Computed values

Q: What does r²SCAN+U+rVV10 give for orthorhombic Sn2VO6 (space group Pnma, No. 62) (remark: the magnetic order is undecided)?
A: The largest atomic moment is 0.78 μB, the magnetisation is 0.11 T and the lead of parallel spins over the best other order is 0.0 meV per magnetic atom.

Task: estimate the HSEsol result for rhombohedral HIrS2 (space group R3m, No. 160).
Answer: calculated smallest direct gap 2.597 eV

Task: estimate the r²SCAN with spin–orbit coupling result for orthorhombic RbLiCl2 (space group Cmcm, No. 63).
Answer: valence spin splitting 0.00 meV, valence spin splitting coefficient α 0.00 eV Å, conduction spin splitting 0.00 meV and conduction spin splitting coefficient α 0.00 eV Å

Q: What does r2SCAN meta-GGA give for LaYMg2Ag4 (space group R-3m)?
A: The colour CIELAB (L*) is 79, the colour CIELAB (a*) is 2, the colour CIELAB (b*) is 7 and the colour CIELAB (C*) is 8.